MoCo2B4 in Immm
functional: SevenNet-0 (machine-learned potential)
cell volume V (14 atoms): 116.1 Å³

AgCuAl in I4mm
functional: PET-OMAD-S (machine-learned potential)
unit cell volume (6 atoms): 84.65 Å³
volume per atom: 14.11 Å³

BiCuI4 in Imma
functional: r2SCAN+rVV10
volume of the unit cell (24 atoms): 883.2 Å³

Mn2YBiO6 in R3
functional: HISS
volume of the unit cell (hexagonal axes, Z = 3): 355.9 Å³

tetragonal AlNb2 in I4/mmm, #139
functional: hybrid DFT (HSE06)
volume of the conventional unit cell (Z = 2): 104.0 Å³

tetragonal ScTeY in P4/nmm, #129
functional: DFT-LDA
conventional cell volume: 140.8 Å³
number of formula units Z: 2

hexagonal CuPbZr in P6_3/mmc, #194
functional: DFT (PBE)
unit cell volume (6 atoms): 118.7 Å³
volume per atom: 19.79 Å³

tetragonal PSiTa in P4/nmm, #129
functional: rev-vdW-DF2
unit cell volume: 91.35 Å³
number of atoms in the cell: 6

tetragonal GeTiZn2 in P4/mmm, #123
functional: DFT (PBEsol)
unit-cell volume: 57.69 Å³
number of formula units Z: 1
volume per atom: 14.42 Å³

Li2SnTeO6 in C2
functional: DFT (r2SCAN)
conventional cell volume (Z = 2): 233.2 Å³
volume per atom: 11.66 Å³

orthorhombic GaInN3Sc in Imm2, #44
functional: r2SCAN+rVV10
volume of the conventional unit cell (Z = 2): 134.2 Å³

rhombohedral ClLa2N in R-3m, #166
functional: DFT (r2SCAN)
conventional cell volume (hexagonal axes, Z = 3): 264.4 Å³

cubic InPd2Ti in Fm-3m, #225
functional: DFT (r2SCAN)
unit cell volume (Z = 4): 262.2 Å³

CsCl-type RuTa
functional: DFT (PBE)
volume of the unit cell (2 atoms): 32.05 Å³

NaCl-type CdSe
functional: r2SCANh
unit-cell volume (8 atoms): 182.8 Å³

tetragonal Al4Cu9Sr in I4/mcm, #140
functional: DFT (r2SCAN)
unit cell volume: 807.5 Å³
number of atoms in the cell: 56